Simulation summary

Compound  Space group  Case  Theory  OH adsorption energy (RPBE) [eV]
orthorhombic Au₄Ga₂Ge₇  Amm2  (0 0 1) surface plane  RPBE  1.08